Computed values

compound; symmetry; theory; result
B1 CsF; -; PBEsol; cell volume V (Z = 4) 211.4 Å³
Hg3Zn2S4Te; R3m; PBEsol; unit cell volume (hexagonal axes, 30 atoms) 735.9 Å³
PbGe2F6; C2/m; PBEsol; "volume of the unit cell 305.1 Å³; number of formula units Z 2"
Ag2SiO3; Cmcm; r2SCAN; "volume of the conventional unit cell 342.8 Å³; number of atoms in the cell 24; volume per atom 14.29 Å³"
YNiB2; Amm2; HSE06; "cell volume 108.4 Å³; number of atoms in the cell 8"
PbCdSe2; R-3m; PBEsol; "conventional cell volume (hexagonal axes) 303.1 Å³; number of atoms in the cell 12"
InSb3S2Te4; P1; r2SCAN+D3(BJ); "cell volume V 300.2 Å³; number of formula units Z 1; volume per atom 30.02 Å³"
Ba5LaTe6; C2/m; r2SCAN+rVV10; "conventional cell volume 984.7 Å³; number of atoms in the cell 24"
Ru2Cu2Zn3Cd; Fmmm; AM05; "cell volume V 428.1 Å³; number of atoms in the cell 32"
SrMg2P2; P-3m1; r2SCAN; "volume of the unit cell (Z = 1) 115.8 Å³; volume per atom 23.17 Å³"
LiCoF4; P21/c; r2SCAN+rVV10; "conventional cell volume 125.4 Å³; number of formula units Z 2"
ScInN2; P4mm; PET-OMat-S (machine-learned potential); "unit-cell volume 147.7 Å³; number of formula units Z 3; volume per atom 12.31 Å³"